Calculated properties

1. BeGePSb (Cc): PET-MAD-S 1.6 (machine-learned potential) cell volume V (16 atoms) 337.3 Å³
2. HfCoAl$_{2}$ (Cmcm): r2SCAN meta-GGA cell volume V (16 atoms) 244.0 Å³, volume per atom 15.25 Å³
3. Li$_{2}$PtO$_{2}$ (Immm): rev-vdW-DF2 cell volume V (10 atoms) 107.6 Å³
4. Sc2SeO6 (P212121): r2SCAN meta-GGA cell volume V 383.8 Å³, number of atoms in the cell 36
5. Ni$_{5}$Cu (P-6m2): r2SCAN meta-GGA cell volume V (Z = 1) 64.26 Å³, volume per atom 10.71 Å³
6. MgScNi (P-62m): GGA-PBEsol cell volume V 154.2 Å³, number of formula units Z 3
7. AlSb (F-43m): GGA-PBEsol cell volume V 233.4 Å³, number of formula units Z 4
8. CaInSb (R3m): GGA-PBEsol cell volume V (hexagonal axes, Z = 3) 274.2 Å³
9. SnWO$_{5}$ (Pmn2$_{1}$): GGA-PBE cell volume V (14 atoms) 204.0 Å³
10. Zr$_{5}$Cu$_{2}$Zn (I4/mmm): PET-OMat-S (machine-learned potential) cell volume V 304.2 Å³, number of formula units Z 2
11. Cd$_{2}$Be$_{2}$SSe$_{3}$ (Amm2): HSE06 hybrid DFT cell volume V 345.8 Å³, number of formula units Z 2
12. Cs$_{2}$K$_{2}$OF$_{2}$ (Cmmm): r2SCAN meta-GGA cell volume V (14 atoms) 362.6 Å³